With SevenNet-l3i5 (machine-learned potential), we obtain for Y$_{4}$RuNi$_{3}$ in I4/mmm, #139 (I4/mmm-ordered, unlike-pair fraction 50%) an incompressibility of 86 GPa.
Calculations on In$_{3}$Ga$_{4}$Ge$_{2}$ in P$\bar{6}$2m, #189 with DFT-r2SCAN yield an incompressibility of 54 GPa.
With r2SCAN+U, we obtain for Hf$_{3}$V$_{4}$O$_{16}$ in I$\bar{4}$2d, #122 an incompressibility of 129 GPa.
Calculations on FrCsRb$_{2}$Pt$_{2}$H$_{4}$ in Amm2, #38 with DFT-PBEsol yield an incompressibility of 16 GPa.
Calculations on ScZr$_{2}$NiIr$_{2}$Al$_{3}$ in Amm2, #38 with DFT-r2SCAN yield an incompressibility of 156 GPa.
Calculations on KMgBi in P4/nmm, #129 with r2SCAN+rVV10 yield an incompressibility of 24 GPa.
With DFT-r2SCAN, we obtain for TmCoSi$_{2}$ in Cmcm, #63 an incompressibility of 138 GPa.
With DFT-r2SCAN, we obtain for CaPt2Sb2 in P21/m an incompressibility of 98 GPa.
Calculations on CaSn2Se3 in P-3m1 with r2SCAN+rVV10 yield an incompressibility of 55 GPa.
With r2SCAN+rVV10, we obtain for Hg$_{3}$TaW$_{2}$S$_{6}$ in Amm2, #38 an incompressibility of 51 GPa.
Calculations on GdRhIn2 in Cmcm with DFT-r2SCAN yield an incompressibility of 94 GPa.
With PET-OMat-S (machine-learned potential), we obtain for Sc$_{3}$PdAg$_{2}$ in P4/mmm, #123 an incompressibility of 86 GPa.
Calculations on ordered Pd$_{3}$In$_{0.5}$Ga$_{0.5}$ in P4/mmm, #123 with DFT-r2SCAN yield an incompressibility of 168 GPa.
With r2SCAN+rVV10, we obtain for C$_{6}$H$_{8}$O$_{4}$Zn in P$\bar{1}$, #2 an incompressibility of 21 GPa.
Calculations on KLiMgSe$_{2}$ in I$\bar{4}$m2, #119 with DFT-PBEsol yield an incompressibility of 24 GPa.
With DFT-PBEsol, we obtain for Zn$_{3}$CdAl$_{4}$As$_{4}$O$_{4}$ in P1, #1 an incompressibility of 83 GPa.
Calculations on Bi$_{7}$Mg$_{5}$Te$_{16}$ in R3m, #160 with r2SCAN+rVV10 yield an incompressibility of 35 GPa.
Calculations on Cs2Rb2TlBr5 in C2 with HSE12s yield an incompressibility of 12 GPa.
With PET-OMAD-S (machine-learned potential), we obtain for Zr2Ti3Si4 in P21/c an incompressibility of 137 GPa.
Calculations on CoBe3O in P-4m2 with DFT-PBEsol yield an incompressibility of 180 GPa.
Calculations on MgZrPdCu in F$\bar{4}$3m, #216 with DFT-r2SCAN yield an incompressibility of 120 GPa.
With DFT-r2SCAN, we obtain for PtS in P4$_{2}$/mmc, #131 an incompressibility of 144 GPa.
With PET-OMat-S (machine-learned potential), we obtain for MnNiZn$_{6}$ in I4/mmm, #139 (remark: doubtful) an incompressibility of 94 GPa.
Calculations on Mg$_{2}$IrO$_{4}$ in Imma, #74 with DFT-r2SCAN yield an incompressibility of 159 GPa.
Calculations on BaGa2As2O7 in Pnma with DFT-r2SCAN yield an incompressibility of 33 GPa.
Calculations on TaV$_{2}$C in P4/nmm, #129 with DFT-PBEsol yield an incompressibility of 245 GPa.
With r2SCAN+rVV10, we obtain for MgBeTeS in R3m an incompressibility of 59 GPa.
With DFT-r2SCAN, we obtain for DyP$_{5}$ in P2$_{1}$/m, #11 an incompressibility of 71 GPa.
Calculations on SrMgCr(PO$_{4}$)$_{2}$ in P$\bar{1}$, #2 with r2SCAN+U yield an incompressibility of 90 GPa.
Calculations on Ho$_{2}$Ni$_{3}$Si$_{5}$ in Ibam, #72 with DFT-r2SCAN yield an incompressibility of 147 GPa.
Calculations on Hf2ZrO in Cc with DFT-r2SCAN yield an incompressibility of 152 GPa.
With rVV10, we obtain for ordered HfBr$_{2.5}$Cl$_{0.5}$ in Amm2, #38 (remark: doubtful: this method may have relaxed the cell to another structure than the given one) an incompressibility of 19 GPa.